Calculated properties

- monoclinic IrSn4 [C2/m, No. 12], H_i (q = 0), 30-atom cell: vdW-DF-cx DOS near E_F (about ±0.4 eV) 0.366 states/eV per atom
- orthorhombic HfCoGe [Pnma, No. 62], +3% biaxial strain in the (010) plane: r²SCAN DOS near E_F (about ±0.4 eV) 0.659 states/eV per atom, strain energy 21.41 meV atom⁻¹, average in-plane stress (tensile positive) 7.440 GPa
- triclinic HfNb3PdIn [P1, No. 1]: GGA-PBEsol DOS near E_F (about ±0.4 eV) 0.767 states/eV per atom, G_Hill 50.76 GPa, Young's modulus (Voigt–Reuss–Hill average) 137.3 GPa, maximum phonon frequency at Γ (simulation cell) 228.0 cm⁻¹, Poisson's ratio (Hill) 0.352, longitudinal sound speed in the polycrystalline material 4.606 km/s
- trigonal Pt4Cu2Al9 [P3m1, No. 156], Ga_Al (site 6 of 9), 1 in 27: r2SCAN+SOC DOS near E_F (about ±0.4 eV) 0.185 states/eV per atom